HSE06 run on Ca5Al4Ge4V2O24 (space group C2), no spin finished: theoretical least direct gap = 4.25 eV, density = 3.85 g/cm³